* Sc2Ir5Ge (space group Pbam): r2SCAN meta-GGA reflectance (450 nm) 57 %, reflectance (550 nm) 53 %, reflectance (633 nm) 51 %, reflectance (650 nm) 51 %
* LiBaTl$_{4}$ (space group Cmcm, #63): r2SCAN meta-GGA reflectance (450 nm) 69 %, reflectance (550 nm) 71 %, reflectance (633 nm) 74 %, reflectance (650 nm) 74 %